Computed values

Mg$_4$SrGe$_2$ (P4$_2$/mnm)
functional: r²SCAN
volume-normalized absorption cross section of a small nanosphere in water (400–700 nm): 13 μm²/μm³
volume-normalized absorption cross section of a small nanosphere in water (700–1350 nm): 4.1 μm²/μm³

Al$_3$In$_4$N$_2$Sb$_5$ (R3m)
functional: MACE-MPA-0 (machine-learned potential)
lowest Γ-point phonon frequency excluding acoustic modes (imaginary reported as negative): -139.6 cm^-1

a-Zr$_{0.36}$Hf$_{0.26}$La$_{0.26}$Mg$_{0.12}$O$_{1.75}$
functional: r²SCAN+rVV10
remark: a learned potential made the glass; this method failed its lab check; its conductivities tend to be low
Allen–Feldman thermal conductivity κ$_{AF}$ at T = 600 K: 0.964 W m⁻¹ K⁻¹

Rb3Bi3US8 (R-3m)
functional: r²SCAN+rVV10
calculated smallest direct band-gap energy E$_g$,dir: 1.07 eV
calculated electronic band gap E$_g$ with SOC included: 0.47 eV

ScLa$_3$ (Pm$\bar{3}$m)
functional: r²SCAN
single-crystal elastic constant C11: 48.7 GPa
single-crystal elastic constant C12: 21.2 GPa
single-crystal elastic constant C44: 24.3 GPa

Bi$_5$Au$_6$ (Cmmm)
functional: r²SCAN
CIELAB lightness: 87
CIELAB a* (+ red, − green): -1
CIELAB b* (+ yellow, − blue): 3
chroma C*: 3

In$_2$Pd (Pm$\bar{3}$m)
functional: r²SCAN
cell volume per atom: 21.4 Å³ per atom

FrSO3F (P21/c)
functional: r²SCAN
cell volume per atom: 19.8 Å³ per atom

In$_2$Ba$_3$As$_4$ (C2/m)
functional: r²SCAN+rVV10
electron effective mass along [010]: 0.13 m_0
electron effective mass at 11° from the normal to the ab plane: 1.1 m_0
electron m* at 11° relative to the a axis: 2.1 m_0

Cu$_4$Sr$_2$GeP$_3$ (P$\bar{4}$m2)
functional: r²SCAN
elastic modulus: 114 GPa
Poisson's ratio (μ): 0.29
density: 5.78 g/cm^3
incompressibility K: 90.8 GPa

TlY$_3$Mg$_2$ (P$\bar{3}$m1)
functional: r²SCAN
elastic stiffness constant C$_{33}$: 116.2 GPa
elastic stiffness constant C$_{44}$: 27.08 GPa
polycrystalline Poisson's ratio ν (Hill average): 0.249
speed of sound (longitudinal, polycrystalline): 4.179 km/s
transverse wave speed c$_T$ in a polycrystalline solid: 2.417 km/s
Debye temperature from elastic constants: 265.8 K

BiNaKRbTe$_3$ (P2$_1$3)
functional: r²SCAN+rVV10
bulk modulus K: 15 GPa